Formula; Space group; Method; Result
CdCaKBr5; No. 15; r²SCAN+rVV10; conventional cell volume (32 atoms) 1104 Å³
Sn3Ge3Si2; No. 156; PBEsol; "unit cell volume 210.0 Å³; number of formula units Z 1; volume per atom 26.25 Å³"